First-principles data

1. C5H11GdO8 (space group P21/m): r2SCAN+rVV10 paramagnetic Curie temperature θp -0.42 K
2. TiCu2Al5 (space group I4/mmm): PBEsol elastic modulus C33 164.3 GPa, elastic modulus C44 93.94 GPa, Poisson's ratio (Voigt–Reuss–Hill average) 0.260, longitudinal wave velocity of the polycrystalline aggregate 6.845 km/s, speed of sound (shear waves, polycrystal) 3.896 km/s, elastic Debye temperature θD 532.6 K